DFT results

antifluorite Li₂Te (Fm3̄m) was studied in PBE+D3, where its volume of the unit cell equals 263.2 Å³ and its number of atoms in the cell equals 12.
Within DFT (r2SCAN), Pd₂Se₃ (Pmmn) is found to have a unit cell volume (Z = 2) of 249.1 Å³.
Ta₃TiSi₂ (Fmm2) was studied in r2SCAN+SOC, where its unit cell volume (Z = 4) equals 379.7 Å³ and its volume per atom equals 15.82 Å³.
Co₂GeSi (P4/mmm) was studied in DFT (PBE), where its unit cell volume equals 46.76 Å³ and its number of formula units Z equals 1.
BiFeZr₂Te₂ (P4̄m2) was studied in MACE-MPA-0 (machine-learned potential), where its unit cell volume (Z = 1) equals 137.9 Å³ and its volume per atom equals 22.98 Å³.
Within DFT (r2SCAN), Zn₃AuMg₂ (R3̄m) is found to have a cell volume (hexagonal axes, 18 atoms) of 297.4 Å³ and a volume per atom of 16.52 Å³.
Nb₆CeCl₁₈ (R3̄) was studied in r2SCAN+U, where its unit cell volume (hexagonal axes, 75 atoms) equals 2029 Å³.
ordered Hf₀.₅Zr₀.₅O₂ (P2₁/c) was studied in vdW-DF-cx, where its unit cell volume (12 atoms) equals 151.9 Å³.
AlB2-type CaSi₂ was studied in LAK, where its unit-cell volume equals 60.55 Å³ and its number of formula units Z equals 1.
Within r2SCAN+U, Co₂LaF₇ (P2₁) is found to have a volume of the conventional unit cell (Z = 8) of 1026 Å³.
Within SevenNet-0 (machine-learned potential), Mo₃B₄ (Immm) is found to have a unit-cell volume (Z = 2) of 138.6 Å³.
Within r2SCAN+SOC, Cu₅Ir (P4/mmm) is found to have a unit cell volume (Z = 1) of 72.26 Å³.